Calculated properties

Task: estimate the r2SCAN result for X1-LSO.
Answer: E(VB) − E(VB−1) 0.00 eV

Q: What does r2SCAN give for Au1 O2 Zn1 [P-1, no. 2]?
A: The E(VB) − E(VB−1) is 0.67 eV.

Q: What does r2SCAN give for Tl2Cu2ZrSe4 [C2/m]?
A: The E(VB) − E(VB−1) is 0.25 eV.

Task: estimate the r2SCAN+rVV10 result for Fr1 S2 Sc1 [R-3m, no. 166].
Answer: E(VB) − E(VB−1) 0.00 eV

Q: What does r2SCAN+rVV10 give for Au1 Ba1 S2 Se1 Y1 [Cmcm, no. 63]?
A: The E(VB) − E(VB−1) is 0.00 eV.